DFT results

Calculations on MgAuCl3 (space group R-3) with hybrid DFT (HSE06) yield a conventional cell volume (hexagonal axes, 30 atoms) of 740.1 Å³.
With vdW-DF3-opt1, we obtain for Mg3HgO4 (space group P-43m) a conventional cell volume of 105.3 Å³ and a number of atoms in the cell of 8.
With DFT (r2SCAN), we obtain for MoZn5 (space group Immm) a conventional cell volume (Z = 2) of 171.2 Å³ and a volume per atom of 14.27 Å³.
Calculations on Zr2ZnAl (space group Pmmm) with MACE-MPA-0 (machine-learned potential) yield a conventional cell volume (4 atoms) of 75.67 Å³ and a volume per atom of 18.92 Å³.
Calculations on Hg3Zn3Se5Te (space group P3m1) with DFT-PBEsol yield a conventional cell volume (Z = 1) of 319.1 Å³ and a volume per atom of 26.59 Å³.
With PET-OMat-S (machine-learned potential), we obtain for ZnMn2TiO6 (space group R3) a conventional cell volume (hexagonal axes, 30 atoms) of 323.4 Å³.
With r²SCAN+D3(BJ)-ATM, we obtain for Ca3ZnO4 (space group Cmmm) a conventional cell volume (16 atoms) of 201.4 Å³.
Calculations on Ti4FeCo3 (space group P4/mmm) with SevenNet-0 (machine-learned potential) yield a conventional cell volume (8 atoms) of 105.2 Å³.
With optPBE-vdW, we obtain for antiperovskite Sr3SnO (space group Pm-3m) a conventional cell volume (Z = 1) of 138.4 Å³ and a volume per atom of 27.68 Å³.
Calculations on Y2RuFe3 (space group P6_3/mmc) with PET-OMat-S (machine-learned potential) yield a conventional cell volume of 194.7 Å³, a number of atoms in the cell of 12 and a volume per atom of 16.22 Å³.
Calculations on TiSi (space group P21/m) with DFT-PBEsol yield a conventional cell volume of 58.04 Å³, a number of atoms in the cell of 4 and a volume per atom of 14.51 Å³.
With r²SCAN+rVV10, we obtain for CuAuAs2Te2 (space group Cc) a conventional cell volume (Z = 4) of 574.6 Å³.